DFT results

crystal	symmetry	theory	predicted lowest Ce³⁺ 4f → 5d excitation energy [eV]
Sr3Ge2B6O16	P-1	r2SCAN+U ΔSCF, scaled to measurement	3.77